First-principles data

Calculations on BaGa2O4 (space group Ama2) with PBEsol+D3 yield a unit cell volume of 434.9 Å³ and a number of formula units Z of 4.
With PBEsol, we obtain for trigonal Ta₂Nb₃MoC₆ (space group No. 156) a unit cell volume (Z = 1) of 130.1 Å³.